DFT results

r2SCAN meta-GGA predicts that Mn4CoPt15 in P4/mmm has a mean Bader charge (Mn) of 1.12 e, a mean Bader charge (Co) of 0.80 e and a mean Bader charge (Pt) of -0.35 e.

r2SCAN meta-GGA gives the Ca-Fe-In compound CaFeIn<sub>4</sub> in Pmma, No. 51 a mean Bader charge (Ca) of 1.36 e, a mean Bader charge (Fe) of -0.26 e and a mean Bader charge (In) of -0.27 e.

r2SCAN meta-GGA gives the La-Pd-Ga compound La<sub>4</sub>PdGa in C2/c, No. 15 a mean Bader charge (La) of 0.76 e, a mean Bader charge (Pd) of -1.38 e and a mean Bader charge (Ga) of -1.66 e.

r2SCAN meta-GGA gives the Zr-V-Bi compound Zr<sub>10</sub>VBi<sub>5</sub> in I422, No. 97 a mean Bader charge (Zr) of 0.86 e, a mean Bader charge (V) of -0.69 e and a mean Bader charge (Bi) of -1.58 e.